First-principles data

Crystal  Functional  Remark  Pressure [GPa]
amorphous Si5C95 (2.289 g/cm3)  r2SCAN+rVV10  a learned potential made the glass  2.8